First-principles data

Compound  Symmetry  Case  measured  Theory  Remark  Theoretical electronic band gap [eV]
HfSe₂  Pca2₁, orthorhombic  -  HfSe2 (phase not stated): band gap 1.13 eV (indirect, bulk)  r2SCAN meta-GGA  -  1.14
NiZrGe  Pnma, orthorhombic  -  -  HSE06 hybrid DFT  -  0.00
Pd₇V  Fm3̄m, cubic  -  -  HISS  -  0.00
MgAgAuY  F4̄3m, cubic  -  -  optB86b-vdW  -  0.00
cubic NO₂  Im3̄, cubic  -  -  DFT-LDA  -  2.68
Ga₂AlAg₃S₆  P31m, trigonal  P31m order with 33% unlike pairs  -  HSE06 hybrid DFT  -  1.93
BaY2O2  I4/mmm  -  -  r2SCAN+rVV10  -  0.00
ZnRuSr  P6̄m2, hexagonal  -  -  HSE06 hybrid DFT  -  0.00
ordered Zr₀.₂₅Ti₀.₇₅NiGe  P4̄3m, cubic  -  -  HSE06 hybrid DFT  -  0.84
BiCdSrF  P4/nmm, tetragonal  -1% uniaxial strain along [110]  -  PBEsol+D3  -  0.23
LaAgO3  Ama2  -  -  r2SCAN meta-GGA  -  1.52
VPuO₅  C2/c, monoclinic  -  -  r2SCAN+U  -  1.13
CoSi₆₄  R3̄m, rhombohedral  -  -  HSE06 hybrid DFT  HSE06's gap comes out well under the semilocal one, so its electrons may have settled in another state  0.00
Al₅CuPtAg  P4mm, tetragonal  -  -  r2SCAN meta-GGA  -  0.00
ordered Cs₂MgSn₀.₅Si₀.₅  Amm2, orthorhombic  -  -  GW (G₀W₀@r2SCAN)  -  0.96
Na2CeN2  P-3m1  -  -  DFT (PBEsol)  -  1.27